Calculations on SnPdTe3Se in No. 156 with PBEsol yield a cell volume (6 atoms) of 152.8 Å³.
Calculations on (Se5S3)(Br2)2 in No. 8 with r2SCAN+D4 yield a cell volume of 784.1 Å³ and a number of formula units Z of 2.
With r²SCAN, we obtain for Tl2Ti2O5 in No. 12 a cell volume of 291.6 Å³, a number of formula units Z of 2 and a volume per atom of 16.20 Å³.
With r²SCAN, we obtain for TaMo4 in I4/mmm a cell volume of 160.6 Å³, a number of formula units Z of 2 and a volume per atom of 16.06 Å³.